DFT results

formula, space group, method, result
barium indium oxide Ba₃In₄O₉, "R32, No. 155", r2SCAN, NN In–O separation 2.13 Å; NN Ba–O separation 2.72 Å
ScNi₂Al₃ intermetallic, "P6/mmm, No. 191", r2SCAN, NN Ni–Al separation 2.43 Å; NN Sc–Ni separation 2.70 Å; NN Sc–Al separation 3.06 Å
strontium bismuth gallium selenide Sr₂BiGaSe₅, "Cmc2₁, No. 36", r2SCAN+rVV10, NN Ga–Se separation 2.36 Å; NN Bi–Se separation 2.75 Å; NN Sr–Se separation 3.11 Å
LaNiPdSbAs, "P4/nmm, No. 129", r2SCAN, NN Ni–As separation 2.33 Å; NN Ni–Sb separation 2.56 Å; NN Pd–As separation 2.62 Å; NN La–Pd separation 3.22 Å
UAmO4, R-3m, r2SCAN+U, NN U–O separation 2.14 Å; NN Am–O separation 2.41 Å
Cu3Ni3Se8, R-3m, r2SCAN, NN Cu–Se separation 2.36 Å; NN Ni–Se separation 2.41 Å
CaI₂·2H₂O, "C2/m, No. 12", r2SCAN+rVV10, NN O–H separation 0.97 Å; NN Ca–O separation 2.30 Å; NN H–I separation 2.60 Å
Yb5Co4Ge10, P4/mbm, r2SCAN, NN Co–Ge separation 2.32 Å; NN Yb–Ge separation 2.83 Å
C₃H₁₉NNa₂O₁₂P₂, "P1̄, No. 2", r2SCAN+rVV10, NN O–H separation 0.98 Å; NN N–H separation 1.03 Å; NN C–H separation 1.09 Å; NN C–O separation 1.44 Å; NN P–O separation 1.49 Å; NN Na–O separation 2.25 Å
AgScW2O8, C2/c, r2SCAN, NN W–O separation 1.78 Å; NN Sc–O separation 2.07 Å; NN Ag–O separation 2.30 Å
zirconium cobalt germanide Zr₄CoGe, "P4/mcc, No. 124", r2SCAN, NN Zr–Co separation 2.72 Å; Ge–Ge nearest-neighbor distance 2.73 Å
strontium cerium plutonium arsenide Sr₃Ce₂PuAs₆, "C2/m, No. 12", r2SCAN+rVV10, NN Pu–As separation 2.91 Å; NN Ce–As separation 2.93 Å; NN Sr–As separation 3.16 Å
silver neptunium iodide AgNpI₆, "C2/m, No. 12", r2SCAN+rVV10, NN Ag–I separation 2.84 Å; NN Np–I separation 2.93 Å
hexagonal CaAl₂O₄, -, r2SCAN, NN Al–O separation 1.75 Å; NN Ca–O separation 2.28 Å
K3Na2ReO6, C2/m, r2SCAN, NN Re–O separation 1.90 Å; NN Na–O separation 2.40 Å; NN K–O separation 2.57 Å
thallium copper niobium sulfide TlCu₂NbS₄, "Ama2, No. 40", r2SCAN, NN Nb–S separation 2.29 Å; NN Cu–S separation 2.31 Å; NN Tl–S separation 3.21 Å
zirconium nickel antimonide Zr₂Ni₉Sb, "P4/mmm, No. 123", r2SCAN, Ni–Ni nearest-neighbor distance 2.61 Å; NN Ni–Sb separation 2.61 Å; NN Zr–Ni separation 2.62 Å
Cr(NH₃)₃Br₃, "P1̄, No. 2", r2SCAN+U+rVV10, NN N–H separation 1.02 Å; NN Cr–N separation 2.08 Å; NN H–Br separation 2.47 Å
lead yttrium copper sulfide PbYCuS₃, "Pnma, No. 62", r2SCAN, NN Cu–S separation 2.30 Å; NN Y–S separation 2.71 Å; NN Pb–S separation 3.03 Å
Sr₃In intermetallic, "Immm, No. 71", r2SCAN, NN Sr–In separation 3.41 Å
silver zinc gallium oxide AgZn₂GaO₄, "I4̄2m, No. 121", r2SCAN, NN Ga–O separation 1.85 Å; NN Zn–O separation 1.99 Å; NN Ag–O separation 2.31 Å
manganese platinum iodide Mn₂PtI₈, "C2/m, No. 12", r2SCAN+U+rVV10, NN Mn–I separation 2.65 Å; NN Pt–I separation 2.70 Å
zirconium iridium silicide ZrIrSi, "P6̄2m, No. 189", r2SCAN, NN Ir–Si separation 2.48 Å; NN Zr–Si separation 2.75 Å
TaSbO₄, "Pc, No. 7", r2SCAN, NN Ta–O separation 1.91 Å; NN Sb–O separation 2.04 Å